DFT results

Q: What does HSE give for Zn2Se3O8 (C2/c)?
A: The computed energy gap is 5.32 eV.

Q: What does DFT-LDA give for Cu2Ag3 (Immm)?
A: The computed energy gap is 0.00 eV.

Task: estimate the HSE result for orthorhombic calcium zirconium oxide (CaZrO3) (Pnma, #62).
Answer: computed energy gap 5.22 eV

Task: estimate the LAK result for tetragonal Mg2LiY (P4/mmm, #123) (1 + 1 superlattice).
Answer: computed energy gap 0.00 eV

Q: What does r2SCAN+rVV10 give for monoclinic GeSiS3 (P21/c, #14)?
A: The computed energy gap is 2.31 eV.

Task: estimate the ωB97X result for rhombohedral AuInS2 (R-3m, #166) (+2% uniaxial strain along [0001], other dimensions held).
Answer: computed energy gap 6.07 eV

Q: What does GGA-PBEsol give for cubic TiVFeCo (F-43m, #216) (+1.6% biaxial strain in the (001) plane)?
A: The computed energy gap is 0.00 eV.

Task: estimate the GGA-PBEsol result for orthorhombic Mn3Co2Ni7 (Pmmm, #47) (at 8 GPa).
Answer: computed energy gap 0.00 eV